Simulation summary

Q: What does PET-MAD-S 1.6 (machine-learned potential) give for Mg$_6$Zn$_4$CdSi (Cmmm)?
A: The bulk modulus B is 54 GPa.

Q: What does r²SCAN give for LaY$_2$SnN (P4/mmm)?
A: The Fermi-level DOS including spin-orbit effects is 0.65 per eV per atom.

Q: What does HSE give for WRh2Al (P4/mmm) (+1% biaxial strain in the (100) plane)?
A: The N(E) within ~0.2 eV of E$_F$ is 0.205 states/eV per atom, the mean Fermi velocity ⟨v$_F$⟩ is 8.675 10⁵ m/s, the energy difference ΔE with respect to the unstrained lattice is 4.870 meV atom⁻¹ and the average in-plane stress (σ$_{xx}$ + σ$_{yy}$)/2 (tensile > 0) is 5.681 GPa.

Q: What does SevenNet-l3i5 (machine-learned potential) give for In$_2$Te (Cmcm)?
A: The atomic volume is 32.4 Å³/atom.